crystal; symmetry; theory; result; experimental value
TaNbAsSb; Imm2; PBEsol+DMFT; Sommerfeld parameter γ 2.736 mJ/(mol K²); -
magnesium copper selenide (MgCuSe2); Cm, No. 8; PBEsol+DMFT; Sommerfeld parameter γ 5.504 mJ/(mol K²); -
CrCdO6I; P-31m, No. 162; PBEsol+DMFT; Sommerfeld parameter γ 52.506 mJ/(mol K²); -
praseodymium silicide (PrSi2); I4_1/amd, No. 141; r2SCAN; "energy above the convex hull 10 meV atom⁻¹; electronic DOS g(EF) 0.46 per eV per atom; Sommerfeld constant without mass enhancement 3.24 mJ/(mol K²); density ρ 5.15 g cm⁻³"; density = 5.46 g/cm³ (tetragonal, 298 K)